Calculations on rhombohedral Cr₇Mn [R3̄m] with r2SCAN yield a smallest chromium–chromium separation d_min of 2.56 angstrom and a distance between the nearest chromium and manganese atoms of 2.58 angstrom.
With PBEsol, we obtain for orthorhombic Ti₂Ga₃N₅ [Imm2] a θD from elastic constants of 559.6 K.
Calculations on amorphous C₄₀N₁₁Si₄₉ (2.800 g/cm3) with r2SCAN+rVV10 (remark: a learned potential made the glass) yield a harmonic vibrational heat capacity per unit mass at 100 K of 0.158 J g⁻¹ K⁻¹, a harmonic vibrational heat capacity per unit mass at 150 K of 0.328 J g⁻¹ K⁻¹, a harmonic vibrational heat capacity per unit mass at 200 K of 0.489 J g⁻¹ K⁻¹, a harmonic vibrational heat capacity per unit mass at 250 K of 0.627 J g⁻¹ K⁻¹, a harmonic vibrational heat capacity per unit mass at 300 K of 0.740 J g⁻¹ K⁻¹ and a harmonic vibrational heat capacity per unit mass at 400 K of 0.899 J g⁻¹ K⁻¹.
With PET-MAD-S 1.6+D3(BJ) (machine-learned potential), we obtain for tetragonal InBN₂ [I4̄2d] a bulk elastic modulus of 251 GPa.